{"formula": "Cs₃KH₄", "sg": "Cmmm", "xc": "r2SCAN+rVV10", "energy separation ΔE to the next valence band [eV]": 0.16}
{"formula": "ScGa₂Br₅", "sg": "C2/c", "xc": "r2SCAN+rVV10", "energy separation ΔE to the next valence band [eV]": 0.10}
{"formula": "C8H8N6O3", "sg": "P-1", "xc": "r2SCAN+rVV10", "energy separation ΔE to the next valence band [eV]": 0.19}
{"formula": "C26H38Ge2N4", "sg": "P-1", "xc": "r2SCAN+rVV10", "energy separation ΔE to the next valence band [eV]": 0.02}
{"formula": "Rb₂Bi(IO₃)₅", "sg": "Aem2", "xc": "DFT-r2SCAN", "energy separation ΔE to the next valence band [eV]": 0.04}
{"formula": "Ca₆Si₂O", "sg": "Fm3̄m", "xc": "DFT-r2SCAN", "energy separation ΔE to the next valence band [eV]": 0.00}
{"formula": "C₈H₁₂ClNO₆", "sg": "P1̄", "xc": "r2SCAN+rVV10", "energy separation ΔE to the next valence band [eV]": 0.00}
{"formula": "barium metastannate", "sg": "R3̄", "xc": "DFT-r2SCAN", "energy separation ΔE to the next valence band [eV]": 0.00}
{"formula": "Sr₂AuN", "sg": "R3̄m", "xc": "DFT-r2SCAN", "energy separation ΔE to the next valence band [eV]": 0.00}
{"formula": "TaO(PO4)", "sg": "Cc", "xc": "DFT-r2SCAN", "energy separation ΔE to the next valence band [eV]": 0.17}
{"formula": "KLaCdCl₆", "sg": "P3̄1c", "xc": "r2SCAN+rVV10", "energy separation ΔE to the next valence band [eV]": 0.00}
{"formula": "Sn₃As₄", "sg": "P4̄3m", "xc": "r2SCAN+rVV10", "energy separation ΔE to the next valence band [eV]": 0.00}
{"formula": "niobium(V) oxynitride", "sg": "P2₁/m", "xc": "DFT-r2SCAN", "energy separation ΔE to the next valence band [eV]": 0.19}
{"formula": "Cs₂Cd₂Se₂S", "sg": "C2/m", "xc": "r2SCAN+rVV10", "energy separation ΔE to the next valence band [eV]": 0.17}
{"formula": "YAl₂B₂₈", "sg": "P1", "xc": "DFT-r2SCAN", "energy separation ΔE to the next valence band [eV]": 1.03}
{"formula": "CsBiHg₂S₄", "sg": "I222", "xc": "r2SCAN+rVV10", "energy separation ΔE to the next valence band [eV]": 0.72}